Simulation summary

| crystal | space group | system | theory | cleavage energy [J/m2] |
|---|---|---|---|---|
| LaScTe3 | #156 | two-dimensional crystal, 3 layers thick | PET-MAD-S 1.6+D3(BJ) (machine-learned potential) | 0.27 |
| ScGe2SbS5 | #156 | two-dimensional crystal, 2 layers thick | rev-vdW-DF2 | 0.44 |
| Sb2OS2 | #12 | two-dimensional crystal, 2 layers thick | PET-OMAD-S+D3(BJ) (machine-learned potential) | 0.75 |
| BiTeI | #156 | two-dimensional crystal, 1-layer-thick film | r2SCAN+D3(BJ) | 0.24 |
| ordered Bi2S1.5Se1.5 | #12 | two-dimensional crystal, 1-layer-thick film | PBE+D3(BJ) | 0.37 |
| C | #69 | two-dimensional crystal, 3 layers thick | rev-vdW-DF2 | 0.40 |
| orthorhombic Bi2Se3 | #62 | two-dimensional crystal, 1-layer-thick film | r2SCAN+D3(BJ) | 0.47 |
| PbF4 | I4/mmm | sheet, 1 layer | r2SCAN+D3(BJ) | 0.37 |
| romarchite (SnO) | - | two-dimensional crystal, 4 layers thick | PBE+D3(BJ) | 0.57 |
| WSTe | #160 | two-dimensional crystal, 2 layers thick | DFT (LDA) | 0.36 |
| WMoS2Se2 | Cm | sheet, 1 layer | r2SCAN+rVV10 | 0.35 |
| 3R-WS2 | R3m | sheet, 3 layers | PET-OMat-S+D3(BJ) (machine-learned potential) | 0.57 |